Computed values

compound & symmetry & method & result \\
\hline
Cr2GaC & R-3m & DFT-PBEsol & volume of the unit cell (hexagonal axes, Z = 3) 131.5 Å³; volume per atom 10.96 Å³ \\
V$_{2}$Si & I4/mcm & DFT-PBEsol & volume of the conventional unit cell (12 atoms) 155.2 Å³ \\
SrRh$_{2}$Ge$_{2}$ & I4/mmm & DFT-PBE & unit cell volume 194.5 Å³; number of formula units Z 2 \\
1T-SnSe$_{2}$ & - & HSE06+D3 & cell volume V 80.01 Å³; number of atoms in the cell 3; volume per atom 26.67 Å³ \\
stannite Ag$_{2}$ZnSnS$_{4}$ & - & SCAN & volume of the conventional unit cell (16 atoms) 363.3 Å³ \\
Y$_{2}$AlGe$_{3}$ & Pnma & DFT-r2SCAN & cell volume 506.6 Å³; number of formula units Z 4 \\
CsLuMgS3 & Cmcm & DFT-r2SCAN & conventional cell volume 665.3 Å³; number of formula units Z 4 \\
K2WCl6 & Fm-3m & MACE-MPA-0 (machine-learned potential) & volume of the unit cell (36 atoms) 1036 Å³; volume per atom 28.78 Å³ \\